With HSE06, we obtain for the cesium sodium manganese hydride Cs₂NaMnH₆ [P3̄m1, #164] (remark: another spin order may be lower) a total spin moment of 2.0 μB per formula unit.
Calculations on the scandium niobium silicide ScNbSi [P4/nmm, #129] with r2SCAN (remark: the magnetic order is undecided) yield a total magnetic moment of 0.59 μB/formula unit.
Calculations on the gadolinium tin iodide Gd₂SnI₂ [P3̄m1, #164] with r2SCAN+rVV10 yield a magnetic moment of 0.00 μB per formula unit.
With r2SCAN+U, we obtain for FeZrSbO₆ [P312, #149] a magnetic moment of 0.00 μB per formula unit.
Calculations on the scandium ruthenium germanide ScRuGe [P6̄2m, #189] with r2SCAN yield a magnetic moment of 0.00 μB per formula unit.
Calculations on rhombohedral double perovskite Ba₂BiTaO₆ with r2SCAN yield a total spin moment per formula unit of 0.00 μB.
Calculations on TiNbCN [R3m, #160] with r2SCAN yield a magnetic moment of 0.00 μB per formula unit.
Calculations on the scandium indium oxide Sc₃In₅O₁₂ [Ia3̄d, #230] with r2SCAN yield a total magnetic moment per formula unit of 0.00 μB.